formula  space group  theory  E_above_hull [meV/atom]  crystal binding energy relative to isolated atoms [eV per atom]  DOS(E_F) [per eV per atom]  bare linear specific-heat coefficient γ_b [mJ/(mol K²)]  crystallographic density D_x [g/cm³]  spin-orbit-corrected formation energy per atom [eV per atom]
Zr2IrPd  P21/m  DFT (r2SCAN)  0.0  6.51  0.72  6.84  10.69  -0.858